Simulation summary

[r²SCAN] BaMgAlSn₂ [I4̄m2]: Ba 5p PDOS per atom integrated over occupied states = 6.0, occupied Ba 5p band center relative to the Fermi level = -14.08 eV, Al 3p PDOS per atom integrated over occupied states = 2.3, occupied Al 3p band center relative to the Fermi level = -3.53 eV, Sn 5s PDOS per atom integrated over occupied states = 1.6, occupied Sn 5s band center relative to the Fermi level = -7.37 eV
[r²SCAN] MgHfPd₂Ga₂ [P3̄m1]: Hf 5d PDOS per atom integrated over occupied states = 3.1, occupied Hf 5d band center relative to the Fermi level = -2.57 eV, Pd 4d PDOS per atom integrated over occupied states = 9.3, occupied Pd 4d band center relative to the Fermi level = -3.64 eV, Ga 4s PDOS per atom integrated over occupied states = 1.2, occupied Ga 4s band center relative to the Fermi level = -6.82 eV
[r²SCAN] Zn4B2S6O25 [P-3]: Zn 3d PDOS per atom integrated over occupied states = 10, occupied Zn 3d band center relative to the valence band maximum = -3.96 eV, B 2p PDOS per atom integrated over occupied states = 1.2, occupied B 2p band center relative to the valence band maximum = -7.26 eV, S 3p PDOS per atom integrated over occupied states = 1.2, occupied S 3p band center relative to the valence band maximum = -6.56 eV
[r²SCAN] MnFe₂Co [I4/mmm]: Mn 3d PDOS per atom integrated over occupied states = 5.6, occupied Mn 3d band center relative to the Fermi level = -3.46 eV, Fe 3d PDOS per atom integrated over occupied states = 6.7, occupied Fe 3d band center relative to the Fermi level = -2.86 eV, Co 3d PDOS per atom integrated over occupied states = 7.9, occupied Co 3d band center relative to the Fermi level = -2.28 eV